Simulation summary

NaSrZnAs (Imm2) by r²SCAN -> cell volume V 201.1 Å³, number of atoms in the cell 8
CoPtAs (F-43m) by r²SCAN -> conventional cell volume (12 atoms) 183.2 Å³, volume per atom 15.27 Å³
IrGe (P63mc) by DFT-LDA -> volume of the conventional unit cell 80.11 Å³, number of formula units Z 2
EuSc2O4 (Pnma) by PBE+U -> volume of the conventional unit cell 357.0 Å³, number of formula units Z 4, volume per atom 12.75 Å³
ordered In0.75Al0.25Sb0.5As0.5 (C2) by SevenNet-l3i5 (machine-learned potential) -> cell volume 499.3 Å³, number of atoms in the cell 16
Ba4Ge4O11 (Pmc21) by r²SCAN -> unit-cell volume 680.6 Å³, number of atoms in the cell 38, volume per atom 17.91 Å³
Zr2CSn MAX phase (P63/mmc) by GGA-PBE -> volume of the unit cell 145.1 Å³, number of atoms in the cell 8
CrFeCo4 (P-1) by MACE-MPA-0 (machine-learned potential) -> conventional cell volume (12 atoms) 131.0 Å³, volume per atom 10.92 Å³
AlB2-type YbB2 by r²SCAN -> volume of the conventional unit cell (3 atoms) 34.68 Å³
ordered Mg0.5Cd0.25Zn0.25Se (Cm) by GGA-PBEsol -> unit cell volume (16 atoms) 410.3 Å³, volume per atom 25.65 Å³
Pt3Pb2TeS (R3m) by PET-OMAD-S (machine-learned potential) (remark: doubtful: it relaxed to a cell whose proportions differ from the given one's by over 8%) -> conventional cell volume (hexagonal axes, Z = 3) 459.9 Å³
BiSI (I4/m) by r²SCAN -> volume of the conventional unit cell 1108 Å³, number of formula units Z 8
Ca5LaN4 (C2/m) by r²SCAN -> volume of the conventional unit cell (Z = 2) 410.5 Å³, volume per atom 20.53 Å³
Fe5Ni4 (I4/mmm) by r²SCAN -> unit cell volume 203.8 Å³, number of atoms in the cell 18
YAlTe (P-3m1) by r²SCAN -> unit cell volume 182.8 Å³, number of formula units Z 2
Cu2Pd5 (C2/m) by r²SCAN -> volume of the conventional unit cell 197.2 Å³, number of formula units Z 2
Ta14Ni (P42/mnm) by r²SCAN -> conventional cell volume (30 atoms) 535.8 Å³, volume per atom 17.86 Å³
BaLa2Ir (R-3m) by HSE -> unit-cell volume (hexagonal axes, 12 atoms) 502.9 Å³
Pb2HfZrO6 (P4/mmm) by GGA-PBE -> unit cell volume 145.7 Å³, number of formula units Z 1
Rb3CrPu2Se6 (C2/m) by r2SCAN+rVV10 -> unit cell volume (Z = 2) 705.4 Å³
CoNiCu4 (R-3m) by MACE-MPA-0 (machine-learned potential) -> unit cell volume (hexagonal axes, 18 atoms) 257.6 Å³
Cs2K2GaI5 (C2) by r²SCAN -> unit cell volume 989.1 Å³, number of atoms in the cell 20
mohite (Cu2SnS3) by GGA-PBEsol -> unit cell volume 469.4 Å³, number of formula units Z 4
AlInS3 (Cc) by GGA-PBEsol -> unit-cell volume (Z = 4) 531.4 Å³
trigonal weberite Na2MnCrF7 by r2SCAN+U -> conventional cell volume 856.7 Å³, number of formula units Z 6
YZnC6 (P6/mmm) by r2SCAN+D4 -> volume of the conventional unit cell (Z = 2) 182.2 Å³
CaLa2Pd2 (P4/mbm) by PET-OMAD-S (machine-learned potential) -> unit cell volume (10 atoms) 261.8 Å³
ZrTi2N2O (I4mm) by r²SCAN -> cell volume V 126.7 Å³, number of atoms in the cell 12, volume per atom 10.56 Å³
SnGeS3 (R-3) by rVV10 -> unit cell volume (hexagonal axes, Z = 6) 713.1 Å³, volume per atom 23.77 Å³
RbTlO (R3m) by HSE -> unit cell volume (hexagonal axes) 221.2 Å³, number of formula units Z 3, volume per atom 24.58 Å³
FeO (Immm) by r2SCAN+U -> unit-cell volume (4 atoms) 40.84 Å³
Zr2BTe (P63/mmc) by r2SCAN+rVV10 -> cell volume 154.3 Å³, number of atoms in the cell 8